According to LDA, wurtzite ZnTe (+1.6% uniaxial strain along [0001]) has an elastic strain energy of 2.038 meV atom⁻¹ and a uniaxial stress (tension positive) of 1.500 GPa. At the PBE+D3(BJ) level, rhombohedral ordered ZnS$_{0.5}$Te$_{0.5}$ (R3m, rhombohedral) (+0.75% biaxial strain in the (0001) plane) shows an elastic strain energy of 0.721 meV atom⁻¹ and a mean in-plane stress σ$_{∥}$ (positive = tensile) of 0.863 GPa. At the MACE-MPA-0 (machine-learned potential) level, HfZr2Ni3Al3 (Amm2) (+1.5% biaxial strain in the (001) plane) shows an elastic strain energy of 4.512 meV atom⁻¹ and a mean in-plane stress σ$_{∥}$ (positive = tensile) of 2.949 GPa. At the PBE level, cubic LiI (+1% uniaxial strain along [001]) shows an elastic strain energy of 0.230 meV atom⁻¹ and a uniaxial stress (tension positive) of 0.264 GPa.